DFT results

formula	space group	theory	phonon-limited resistivity at 77 K by Ziman's formula [μΩ cm]
La3SbO	Pm-3m	the Boltzmann equation for a metal (r²SCAN, scaled by Ziman's formula, with PBEsol's spin-orbit correction)	11.70